Simulation summary

Compound; Space group; Method; Result
orthorhombic germanium(II) sulfide; -; GGA-PBEsol; "cell volume V 156.6 Å³; number of atoms in the cell 8"
tetragonal Sr2NiIr3Si4; P-4m2, No. 115; r²SCAN; "volume of the conventional unit cell 173.9 Å³; number of formula units Z 1"
hexagonal LaIr5; P6/mmm, No. 191; MACE-MPA-0 (machine-learned potential); volume of the conventional unit cell (6 atoms) 109.5 Å³
orthorhombic BaY; Cmmm, No. 65; GGA-PBEsol; "unit-cell volume (Z = 2) 158.1 Å³; volume per atom 39.51 Å³"
monoclinic MgSiSb2; Cm, No. 8; GGA-PBEsol; unit cell volume (Z = 4) 478.7 Å³
tetragonal BaCoRhGe2; I-4m2, No. 119; GGA-PBEsol; unit cell volume (Z = 2) 198.7 Å³
HfMn2Sb2; I4/mmm; SevenNet-0 (machine-learned potential); "cell volume 194.1 Å³; number of atoms in the cell 10; volume per atom 19.41 Å³"
orthorhombic Pr3NiSi3; Imm2, No. 44; r²SCAN; volume of the conventional unit cell (14 atoms) 318.6 Å³
hexagonal tungsten digermanide (WGe2); P6_222, No. 180; SevenNet-0 (machine-learned potential); "unit-cell volume (9 atoms) 138.4 Å³; volume per atom 15.38 Å³"
tetragonal Ca2AgInSe4; I-42m, No. 121; GGA-PBEsol; "cell volume 491.7 Å³; number of formula units Z 2; volume per atom 30.73 Å³"
fluorite-type PtSn2; Fm-3m; AM05; volume of the unit cell (12 atoms) 267.8 Å³
cubic ScCu5; F-43m, No. 216; SCAN+rVV10; unit cell volume (Z = 4) 309.3 Å³
rhombohedral In2Ga2Al3As7; R3m, No. 160; r²SCAN; "unit cell volume (hexagonal axes, 42 atoms) 1024 Å³; volume per atom 24.39 Å³"
triclinic Fe8Ga2AlZn; P-1, No. 2; MACE-MPA-0 (machine-learned potential); "volume of the conventional unit cell 150.5 Å³; number of formula units Z 1"
rutile niobium(IV) oxide; -; GGA-PBE; "unit-cell volume 72.52 Å³; number of atoms in the cell 6"
WTeSe; C2/m; rev-vdW-DF2; unit cell volume (24 atoms) 575.8 Å³
tetragonal CaY3Ru2; P4/mmm, No. 123; r²SCAN; volume of the conventional unit cell (Z = 1) 152.3 Å³
cubic rhenium(VI) oxide; -; LDA; "conventional cell volume 52.73 Å³; number of atoms in the cell 4; volume per atom 13.18 Å³"
hexagonal Ti2Sn; P6_3/mmc, No. 194; r2SCAN+SOC; "unit cell volume 108.8 Å³; number of formula units Z 2; volume per atom 18.14 Å³"
rhombohedral Zn2PBr; R3m, No. 160; PBE+D3(BJ); volume of the conventional unit cell (hexagonal axes, Z = 3) 279.8 Å³
trigonal FePt5; P-3m1, No. 164; SevenNet-l3i5 (machine-learned potential); "cell volume V 89.07 Å³; number of formula units Z 1"
tetragonal Ga4NP2Sb; P-4m2, No. 115; TPSS; "volume of the unit cell 158.4 Å³; number of formula units Z 1"
monoclinic Ca2CrRuO6; P2_1/m, No. 11; r2SCAN+U; conventional cell volume (Z = 2) 221.2 Å³
rhombohedral ordered Hf0.75Ti0.25N; R-3m, No. 166; PET-MAD-S 1.6 (machine-learned potential); "unit cell volume (hexagonal axes) 267.1 Å³; number of atoms in the cell 24"